Calculated properties

Ga2InPd2Sc (P-3m1) | r2SCAN meta-GGA | average volume per atom: 17.2 A^3/atom
CuCoSb2 (P-3m1) | r2SCAN meta-GGA | abs. cross section per particle volume (small sphere in water, 400–700 nm): 15 μm²/μm³ | abs. cross section per particle volume (small sphere in water, 700–1350 nm): 5.0 μm²/μm³
W5TaNi2 (P-4m2) | HSE06 hybrid DFT | formation enthalpy: 0.23 eV atom⁻¹
ZnRuZrHf (I4/mmm) | r2SCAN meta-GGA (remark: without LO-TO splitting) | highest phonon wavenumber at q = 0 (without LO–TO splitting): 231 cm-1
Ca3Au2Al9 (Immm) | r2SCAN meta-GGA | plasma frequency: 4.26 eV | rms electron group velocity at EF: 6.59 ×10⁵ m/s | figure of merit ρ0λ: 18.8 ×10⁻¹⁶ Ω m² | ωp,min: 3.52 eV | maximum plasma frequency: 4.75 eV | ρ × λ (best axis): 15.4 ×10⁻¹⁶ Ω m²
TlIBr4 (C2/c) | r²SCAN+rVV10 | formation energy relative to the convex hull: 45 meV per atom | E_coh: 1.99 eV atom⁻¹ | mass per unit volume: 4.55 g/cm3 | spin-orbit-corrected formation energy per atom: -0.353 eV atom⁻¹
SnGa2BaS6 (C2/c) | r²SCAN+rVV10 | average QTAIM charge of Ba: 1.51 e | average QTAIM charge of Ga: 1.34 e | average QTAIM charge of Sn: 1.67 e | average QTAIM charge of S: -0.98 e
IrAg2F6 (P42/mnm) | r2SCAN meta-GGA | average QTAIM charge of Ag: 0.85 e | average QTAIM charge of Ir: 2.14 e | average QTAIM charge of F: -0.64 e
CoPO4 (cobalt(III) phosphate) (Pnma), Mg-for-Co substitution, 1 of 8 replaced | DFT (PBEsol) (remark: not the ground state; doubtful: the moment doesn't fit the electron count, so bands are partly filled on this k-mesh) | total spin moment ms of the cell: 27.86 μB | maximum atom-resolved spin moment: 2.923 μB
GaCl3 (gallium chloride) (C2/m) | r²SCAN+rVV10 shifted to the HSE06 gap | refractive index along the b axis at 589 nm: 1.68 | RI at 589 nm (57° from the c axis): 1.74 | 589 nm refractive index along an indicatrix axis inclined at 22° to a: 1.75
grumiplucite (HgBi2S4) (C2/m) | r²SCAN + SOC (remark: The undoped crystal's own electrons and holes change the coefficient by 10 μV/K or more up to 10¹⁸ per cm³ at 900 K, and the second set's often at heavier doping and lower temperature too. Those values hang on the gap, and on giving electrons and holes the same relaxation time. r2SCAN usually makes a gap too narrow. HSE06 gives these bands a gap of 1.35 eV) | thermoelectric power of the undoped crystal at 600 K: -390 μV K⁻¹ | thermoelectric power of the undoped crystal at 900 K: -317 μV K⁻¹
Zn2AuCu3 (C2/c) | r2SCAN meta-GGA | zinc electric field gradient (Vzz): -0.72 ×10²¹ V/m² | EFG asymmetry parameter η at the Zn site: 0.84 | absolute value of eQV_zz/h at the zinc nucleus: 2.13 MHz | maximum zinc nuclear quadrupole resonance (NQR) frequency: 0.577 MHz
V2H (divanadium hydride) (I41/amd) | r2SCAN meta-GGA | V-3d N(EF) per eV per V atom: 0.97 | H-1s N(EF) per eV per H atom: 0.010
MnY2Zn3 (P4/mmm) | AM05 | net magnetic moment μ: 0.51 μ_B/atom
LaCu2Zn (Pnma) | r2SCAN meta-GGA | formation enthalpy: -0.23 eV atom⁻¹
Mg2Bi3As (C2) | DFT-LDA | electron effective mass m*: 0.06 m0